Within SevenNet-l3i5 (machine-learned potential), ω-titanium is found to have a lowest q = 0 optical phonon frequency ν_opt (minus sign if imaginary) of 30.61 cm-1. Within PBEsol, harmonic, tantalum dihydride (No. 225) (at: L) is found to have a lowest Γ-point optical phonon frequency (PBEsol, negative if imaginary) of 1120 cm-1, an ω_max(Γ) (PBEsol, no NAC) of 1318 cm-1, a lowest cell-doubling zone-boundary phonon frequency from PBEsol (imaginary frequencies given as negative) of 93 cm-1, a most negative imaginary-mode wavenumber calculated with the PBEsol functional (0 if none) of 0 cm-1, an upper edge of the PBEsol phonon spectrum of 1434 cm-1 and a mean vibrational frequency calculated with the PBEsol functional of 890 cm-1. A (110) surface slab of IrAl (about 11 Å thick, with W for the outermost Al) was studied in PBEsol, where its N(E) within ~0.2 eV of EF equals 0.658 states/eV per atom. Within r2SCAN, Cr2Mo2N5 (No. 139) is found to have a magnetic moment per atom of 0.00 μB per atom.